Simulation summary

Sr5Ga2P6 (space group Pbam, #55) was studied in r2SCAN+rVV10, where its nearest neighbours (P–P) equals 2.25 Å, its nearest neighbours (Ga–P) equals 2.37 Å and its nearest neighbours (Sr–P) equals 3.02 Å.
Within r²SCAN, SrLaZnTl (space group P-1, #2) is found to have a net moment of 0.00 μB per atom.
Within HSE, LiCeSn2Br8 (space group P2/m, #10) is found to have a calculated least direct gap of 3.39 eV.
SrBi4S7 (space group Cm, #8) was studied in HSE, where its calculated band gap equals 1.62 eV.
Ba2CaCu3F14 (space group C2/c) was studied in r²SCAN, where its field gradient Vzz (Ba) equals 4.46 ×10²¹ V/m², its field gradient's asymmetry (Ba) equals 0.56, its quadrupole coupling size (Ba) equals 25.5 MHz, its highest NQR line (Ba) equals 13.4 MHz, its field gradient Vzz (Ca) equals 2.28 ×10²¹ V/m² and its field gradient's asymmetry (Ca) equals 0.88.
PbMgSeTe (space group P2/m, #10) was studied in LAK (remark: doubtful: it includes the strain energy of another functional's geometry), where its energy of formation equals -0.73 eV per atom.
Within GGA-PBEsol, LaRh2B2O (space group I4/mmm, #139) (shear strain of +3% between the [110] and [001] directions) is found to have a lowest optical phonon at the zone centre (negative if imaginary) of 114.8 cm⁻¹.
non-crystalline 37Al2O3-43.8HfO2-19.2ZrO2 (mol%) was studied in r2SCAN+rVV10 (remark: a learned potential made the glass; this method failed its lab check; its conductivities tend to be low), where its Allen-Feldman thermal conductivity at 300 K equals 0.964 W/(m K) and its thermal diffusivity at 300 K equals 0.386 mm²/s.